PET-OMat, on slabs that it relaxed and DFT didn't run on C4 Dy4 U1 (#12) finished: weighted surface energy of the Wulff shape (slabs relaxed by MLIP only) = 0.74 J m-2, area fraction of the dominant facet family in the Wulff shape (slabs relaxed by MLIP only) = 37 %, flatness of the equilibrium crystal shape from slabs relaxed only with a machine-learned interatomic potential = 1.381, elongation ratio of the Wulff construction (ML-potential-relaxed slabs, no DFT relaxation) = 1.29, Wulff shape sphericity from slabs relaxed only with a machine-learned potential = 0.84